Computed values

La3O6Y in R-3 by HSE -> energy of formation -3.6 eV/atom
Ca2CeZrN4 in P2/m by r²SCAN -> energy of formation -1.6 eV/atom